Q: What does DFT (PBEsol) give for Cs1 Li1 S1 in P6₃/mmc?
A: The unit cell volume (6 atoms) is 161.9 Å³.

Q: What does r2SCAN+rVV10 give for As1 Ba1 Bi1 Cd1 Sr1 in Cmc2₁?
A: The unit cell volume (20 atoms) is 669.2 Å³ and the volume per atom is 33.46 Å³.

Task: estimate the HSEsol result for CuGaTeS in Cc.
Answer: cell volume 354.2 Å³ and number of atoms in the cell 16

Q: What does DFT (PBEsol) give for Ta4NbW3Ir2 in Amm2 (remark: doubtful: it relaxed to a cell whose proportions differ from the given one's by over 8%)?
A: The cell volume (Z = 2) is 326.1 Å³.

Q: What does r2SCAN+rVV10 give for Ag1 Cs2 F6 K1 in Fm3̄m?
A: The volume of the conventional unit cell (40 atoms) is 761.2 Å³.

Task: estimate the SevenNet-l3i5 (machine-learned potential) result for B5 N4 Sb1 in I4̄m2.
Answer: conventional cell volume (Z = 2) 156.4 Å³

Task: estimate the r2SCAN+rVV10 result for Si1 Sn1 Te3 in P3̄1m.
Answer: conventional cell volume (10 atoms) 314.8 Å³ and volume per atom 31.48 Å³

Q: What does r2SCAN meta-GGA give for lanthanum fluoride in Pmmn?
A: The conventional cell volume is 101.3 Å³ and the number of atoms in the cell is 8.

Task: estimate the r2SCAN meta-GGA result for Al1 Pt1 Ti2 in Immm.
Answer: cell volume (8 atoms) 125.3 Å³

Task: estimate the DFT (PBE) result for TlTaSe3 in P63mc.
Answer: unit-cell volume 283.2 Å³, number of formula units Z 2 and volume per atom 28.32 Å³

Q: What does r2SCAN meta-GGA give for Cs2 Te3 in Cmc2₁?
A: The conventional cell volume (20 atoms) is 939.8 Å³.

Q: What does PET-MAD-S 1.6 (machine-learned potential) give for Po3 Te1 Y4 in Pm3̄m?
A: The cell volume (8 atoms) is 248.4 Å³.